Compound; Symmetry; Case; Functional; Remark; Result
KPr(SO4)2; P-1; temperature: 600 K; r2SCAN; -; "phonon thermal conductivity along the a axis 0.90 W/(m·K); lattice contribution to the b-axis thermal conductivity 0.91 W/(m·K); c-axis lattice thermal conductivity 0.77 W/(m·K)"
Cr2CSn; P63/mmc; -; SevenNet-0 (machine-learned potential); without LO-TO splitting; maximum zone-center phonon frequency (no LO-TO splitting) 573 1/cm
Ba2PbSe; Cmcm; -; r²SCAN+rVV10; -; cell volume per atom 38.8 Å^3/atom
Sr2FeO3Cl; P4/nmm; temperature: 600 K; r²SCAN+U; -; "wavenumber below which modes carry 50% of the heat in a polycrystal with 100 nm grains 81 1/cm; wavenumber below which modes carry 90% of the heat in a polycrystal with 100 nm grains 371 1/cm"
TiAl2Ge; I4/mmm; -; r2SCAN; -; "Drude plasma energy ħΩ_p 3.44 eV; r.m.s. Fermi speed 3.93 ×10⁵ m/s; figure of merit ρ0λ 18.0 ×10⁻¹⁶ Ω m²; smallest intraband plasma frequency 3.29 eV; maximum plasma frequency 3.72 eV; best-axis ρλ 16.5 ×10⁻¹⁶ Ω m²"
TiTeCl3F5; Cm; -; r²SCAN+D3; -; cell volume per atom 18.1 Å^3/atom
DyCu4In; F-43m; holes; HSE06; -; "peak thermoelectric power factor per relaxation time at 300 K 43 ×10¹⁰ W/(m K² s); peak thermoelectric power factor per relaxation time at 600 K 130 ×10¹⁰ W/(m K² s); peak thermoelectric power factor per relaxation time at 900 K 190 ×10¹⁰ W/(m K² s)"
Na2Ca3PaTe6; C2/m; -; r²SCAN+rVV10; -; "mean net atomic charge of Na from Bader analysis 0.85 e; mean net atomic charge of Ca from Bader analysis 1.47 e; mean net atomic charge of Pa from Bader analysis 1.95 e; mean net atomic charge of Te from Bader analysis -1.35 e"
Cs3Ag2MnCl8; P-3m1; -; r²SCAN+U+rVV10; -; "mean net atomic charge of Cs from Bader analysis 0.88 e; mean net atomic charge of Ag from Bader analysis 0.64 e; mean net atomic charge of Mn from Bader analysis 1.53 e; mean net atomic charge of Cl from Bader analysis -0.68 e"
MgCdZnS3; R3m; -; PBEsol; -; n_avg (long-wavelength limit, mean over directions) 2.328
Y3RuO7; Amm2; -; r²SCAN and HSE06; -; "square of the largest thickness-shear coupling factor k 19.8 %; maximum effective transverse piezoelectric stress constant of a clamped thin film 2.74 C m⁻²; (e31,f²/ε)_max 20.2 GPa"
Mg2Pb5S5Se2; Cm; [010] axis strained uniaxially by -3%; PET-MAD-S 1.6 (machine-learned potential); -; cell volume per atom 24.6 Å^3/atom